Calculated properties

r2SCAN with HSE06 band edges run on 3C-SiC (F-43m), Fe on C's site finished: transition level above valence band (+1/0) = 1.74 eV, transition level below conduction band (+1/0) = 0.49 eV
hybrid DFT (HSE06) run on amorphous Si3N4, Cr on Si's site, mean over sites (remark: this method failed its lab check in oxides; a learned potential made the glass) finished: transition level above valence band (0/-1) = 1.76 eV, transition level below conduction band (0/-1) = 2.45 eV, transition level above valence band (-1/-2) = 3.29 eV, transition level below conduction band (-1/-2) = 0.92 eV
hybrid DFT (HSE06) run on bixbyite Y₂O₃, calcium incorporated on the yttrium sublattice (Ca_{Y}), Wyckoff site 8a, x = 0, y = 0, z = 0 (remark: further charges may be stable) finished: transition level above valence band (+1/0) = 0.49 eV, transition level below conduction band (+1/0) = 5.17 eV, transition level above valence band (0/-1) = 0.63 eV, transition level below conduction band (0/-1) = 5.03 eV
hybrid DFT (HSE06) run on HfSiO4 (I41/amd), La on Hf's site next to P on Si's site (remark: La_Hf–P_Si(-4) has rearranged away from the named sites; some electrons of La_Hf–P_Si(-4) may be the host's own; La_Hf–P_Si(-4) may not be converged) finished: transition level above valence band (-2/-4) = 6.80 eV, transition level below conduction band (-2/-4) = 0.44 eV
hybrid DFT (HSE06) run on alpha-V₂O₅, lithium in an interstitial position (Liᵢ) (remark: further charges may be stable) finished: transition level above valence band (+1/0) = 2.69 eV, transition level below conduction band (+1/0) = 0.58 eV
DD-RSH-CAM run on Sr₂AlGeP (P2₁/m, no. 11), boron incorporated on the germanium sublattice (B_{Ge}) finished: transition level above valence band (0/-1) = 0.40 eV, transition level below conduction band (0/-1) = 0.27 eV
r2SCAN with HSE06 band edges run on silver mercury aluminum sulfide (AgHg₂AlS₄) (I4̄2m, no. 121), aluminum-on-mercury antisite (Al_{Hg}) finished: transition level above valence band (+1/0) = 1.56 eV, transition level below conduction band (+1/0) = 0.01 eV
DD-RSH-CAM run on hafnium rhodium iridium arsenide (Hf₂RhIrAs₂) (Pm, no. 6), rhodium-site vacancy (V_{Rh}), Wyckoff site 1a, x = 0.19, y = 0, z = 0.56 finished: transition level above valence band (+1/0) = 0.48 eV, transition level below conduction band (+1/0) = 0.00 eV
hybrid DFT (HSE06) run on RbZn4(BO3)3 (P2/c), N on O's site, site 4g at 0.27 0.3 0.04 finished: transition level above valence band (+1/0) = 0.25 eV, transition level below conduction band (+1/0) = 4.52 eV, transition level above valence band (0/-1) = 2.20 eV, transition level below conduction band (0/-1) = 2.56 eV
r2SCAN+rVV10 with HSE06 band edges run on ordered In₀.₅Al₀.₅Sb (R3m, no. 160), native aluminum interstitial (Alᵢ) (remark: further charges may be stable) finished: transition level above valence band (+1/0) = 1.15 eV, transition level below conduction band (+1/0) = 0.01 eV
r2SCAN with HSE06 band edges run on CsCdP₃O₉ (Pnma, no. 62), hydrogen in an interstitial position (Hᵢ) finished: transition level above valence band (+1/-1) = 3.85 eV, transition level below conduction band (+1/-1) = 2.57 eV
hybrid DFT (HSE06) run on non-crystalline La–O (40 at.% La and 60 at.% O), potassium in an interstitial position (Kᵢ), mean across sites (remark: this method failed its lab check; a learned potential made the glass; the carrier often lies away from the defect) finished: transition level above valence band (+1/0) = 4.05 eV, transition level below conduction band (+1/0) = 0.70 eV